Calculated properties

| Crystal | Symmetry | System | Functional | Remark | Result |
|---|---|---|---|---|---|
| Y2AgSn | Fm-3m | - | SCAN | doubtful: it includes the strain energy of another functional's geometry | ΔE_f -0.64 eV per atom |
| CuCrO4 | Cmcm | - | r2SCAN | - | density 4.28 g/cc; atomisation energy per atom 4.56 eV per atom |
| orthorhombic Ta3Nb3Rh2 | No. 25 | - | r2SCAN | - | imaginary part of the dielectric constant due to interband transitions at 0.5 eV 90; imaginary part of the dielectric constant due to interband transitions at 0.75 eV 74; imaginary part of the dielectric constant due to interband transitions at 1 eV 55; imaginary part of the dielectric constant due to interband transitions at 1.25 eV 52; imaginary part of the dielectric constant due to interband transitions at 1.5 eV 50; imaginary part of the dielectric constant due to interband transitions at 2 eV 37 |
| rhombohedral Rb3K2AuP2 | No. 166 | - | r²SCAN+rVV10 shifted to the HSE06 gap | - | calculated onset energy in excess of the band gap E_g 0.47 eV; absorption threshold for vertical transitions at α = 10 μm⁻¹ 2.49 eV; direct optical absorption coefficient α at λ = 589 nm 0.044 per μm; ideal solar cell efficiency η (thickness L = 0.5 μm, direct absorption) 13.6 % |
| ZnIn2GeN4 | I-42m | electrons | HSE06+SOC | - | Seebeck coefficient (1e+18 cm⁻³ doping, 600 K) -331 μV K⁻¹; Seebeck coefficient (1e+19 cm⁻³ doping, 600 K) -152 μV K⁻¹; Seebeck coefficient (1e+20 cm⁻³ doping, 600 K) -47 μV K⁻¹ |
| cubic Ga7AlSb8 | No. 216 | - | r2SCAN | - | valence band edge slope dE_v/dT at 300 K with fixed lattice parameters 0.14 meV/K; zero-point renormalization of the valence band maximum at fixed lattice parameters 14 meV; VBM renormalization at 300 K without thermal expansion 45 meV |
| monoclinic YCoF6 | No. 5 | - | r²SCAN+U | - | average spin moment per Co atom including induced moments 4 μ_B |
| crystalline VZrN2/amorphous HfO2 stack, with 2 interfacial O atoms per nm² | - | - | r2SCAN | a learned potential made the glass | workfunction of the detached gate metal 4.746 eV; W_sep (unrelaxed) 3.946 J/m2 |
| tetragonal LaOsGe3 | No. 107 | - | r2SCAN | - | maximum ρλ over the transport axes 25.7 ×10⁻¹⁶ Ω m² |
| orthorhombic RbMgPuSe3 | No. 63 | - | r²SCAN+rVV10 | - | EFG V_zz (Rb) 0.48 ×10²¹ V/m²; (V_xx − V_yy)/V_zz at the Rb site 0.82; absolute value of eQV_zz/h at the rubidium nucleus 1.54 MHz; highest Rb NQR frequency 0.854 MHz; EFG V_zz (Mg) -1.24 ×10²¹ V/m²; (V_xx − V_yy)/V_zz at the Mg site 0.25 |
| monoclinic HfAu6Zn5 | No. 10 | - | r2SCAN | - | minimum gold–zinc bond distance d_min 2.69 Å; minimum hafnium–gold bond distance d_min 2.82 Å |
| Ti2PdPt | Cmmm | - | r2SCAN | - | largest spin magnetic moment in an atom-centered sphere 0.63 μ_B; total energy of the lowest non-AM ordering minus that of the lowest AM ordering -42 meV per magnetic atom |